Computed values

PBEsol run on TiNb₂Mn₃ (space group #123) finished: magnetic moment = 0.00 μB per formula unit